1. cubic Ba2ScRuO6 in Fm-3m, #225: rMS-RPBEl (remark: not the ground state) cell volume (40 atoms) 555.2 Å³, volume per atom 13.88 Å³
2. monoclinic K4MgP14 in P2/c, #13: LAK unit-cell volume (76 atoms) 2155 Å³